Q: What does LDA+U give for Cu2RaO3 (I4_1/amd)?
A: The turn angle per unit length of the magnetic spiral by the generalized Bloch theorem (GBT) is 365 ° per nm.

Q: What does r2SCAN meta-GGA give for BaTh2W6Si6C3 (Cmmm)?
A: The G-modulus is 122 GPa and the Young's modulus E is 302 GPa.

Task: estimate the r2SCAN meta-GGA result for Ru3W (Pmmn).
Answer: CIELAB lightness 83, CIE a* 1, CIELAB b* -1 and CIELAB chroma 1

Task: estimate the r²SCAN shifted to the HSE06 gap result for Ga3LaCaS7 (P2_1).
Answer: refractive index nb at 589 nm 2.34, n (λ = 589 nm, E at 9° to c) 2.35 and refractive index n for 589 nm light polarised nearly normal to the b–c plane 2.42

Q: What does r2SCAN meta-GGA give for GaF3 (Cmcm)?
A: The electron effective mass for density of states calculations is 0.52 m0, the Nc at 300 K is 9.3e+18 cm⁻³, the energy distance from the lowest conduction band to the next is 2.51 eV, the mh is 11 m0, the hole DOS effective mass is 11 m0 and the effective valence band density of states (300 K) is 9.1e+20 cm⁻³.

Q: What does r²SCAN+rVV10 give for HgSb4Se7 (P-3m1)?
A: The energy above the convex hull is 29 meV atom⁻¹, the cohesive energy of the solid is 2.82 eV atom⁻¹, the D_calc is 6.48 g cm⁻³ and the ΔEf with SOC is -0.246 eV atom⁻¹.

Q: What does r²SCAN + spin-orbit coupling give for PtS2 (R-3m) (remark: The undoped crystal's own electrons and holes change the coefficient by 10 μV/K or more up to 10¹⁹ per cm³ at 900 K, and the second set's often at heavier doping and lower temperature too. Those values, of which some even have their sign reversed, hang on the gap, and on giving electrons and holes the same relaxation time. r2SCAN usually makes a gap too narrow. HSE06 gives these bands a gap of 1.55 eV)?
A: The thermoelectric power of the undoped crystal at 600 K is -485 uV/K and the thermoelectric power of the undoped crystal at 900 K is -340 uV/K.

Q: What does HSE06 hybrid DFT give for U2Pt2In (P4/mbm) (remark: not the ground state; doubtful: it includes the strain energy of another functional's geometry)?
A: The E_form is -1.1 eV atom⁻¹.